formula & symmetry & functional & result \\
\hline
La$_{4}$PtAu$_{3}$ & Pmm2 & r2SCAN meta-GGA & nearest neighbours (La–Pt) 3.02 Å; nearest neighbours (Au–Au) 3.11 Å; nearest neighbours (La–Au) 3.13 Å \\
K$_{2}$PuAs$_{2}$O$_{6}$ & C2/m & r2SCAN meta-GGA & nearest neighbours (As–O) 1.76 Å; nearest neighbours (Pu–O) 2.22 Å; nearest neighbours (K–O) 2.90 Å \\